* Ga$_{3}$NiRu$_{2}$ in Cmmm, no. 65: r²SCAN hull distance 0.0 meV atom⁻¹, atomization energy per atom 4.70 eV atom⁻¹, electronic density of states at the Fermi level N(E$_{F}$) 0.22 per eV per atom, bare Sommerfeld coefficient 3.12 mJ/(mol K²), crystallographic density D$_{x}$ 9.98 g/cm³
* La8Co2Pd3 in C2/m: r²SCAN hull distance 110 meV atom⁻¹, atomization energy per atom 4.41 eV atom⁻¹, electronic density of states at the Fermi level N(E$_{F}$) 0.83 per eV per atom, bare Sommerfeld coefficient 25.5 mJ/(mol K²), crystallographic density D$_{x}$ 6.44 g/cm³
* FeGe$_{3}$Mn$_{4}$ in P$\bar{3}$1m, no. 162: r²SCAN hull distance 0.0 meV atom⁻¹, atomization energy per atom 3.83 eV atom⁻¹, electronic density of states at the Fermi level N(E$_{F}$) 0.38 per eV per atom, bare Sommerfeld coefficient 7.12 mJ/(mol K²), crystallographic density D$_{x}$ 7.39 g/cm³
* Co$_{2}$HfZn in P4/mmm, no. 123: r²SCAN hull distance 73 meV atom⁻¹, atomization energy per atom 4.49 eV atom⁻¹, electronic density of states at the Fermi level N(E$_{F}$) 0.09 per eV per atom, bare Sommerfeld coefficient 0.84 mJ/(mol K²), crystallographic density D$_{x}$ 11.18 g/cm³, energy of formation including the spin-orbit interaction -0.180 eV atom⁻¹